Computed values

crystal	space group	theory	unit cell volume [Å³]	number of atoms in the cell
NaH2SI	#51	mBEEF	249.4	10